Compound & Space group & Case & Theory & Result \\
\hline
Zr₂SeS₃ & Pmn2₁, no. 31 & - & r2SCAN+rVV10 shifted to the HSE06 gap & computed onset above band gap 0.56 eV; onset of direct absorption at 10 per μm 2.28 eV; direct absorption at 589 nm 1.3 per μm; efficiency of an ideal solar cell 0.5 μm thick by direct absorption 20.9 % \\
(0 0 1)-oriented Mg₂P₂Se₆ surface & C2/m, no. 12 & 3 Se termination above P & r2SCAN+rVV10 & surface energy 0.13 J/m² \\
TiSi₂ (111) [Fddd] on Ti₂N (111) & - & - & r2SCAN+rVV10 & work of separation 3.33 J/m²; shortest distance across 1.91 Å; contact potential 0.19 eV \\
CsAmTe₄ & P4/nbm, no. 125 & - & r2SCAN+rVV10 & states at Fermi level with spin-orbit coupling 0.88 per eV per atom \\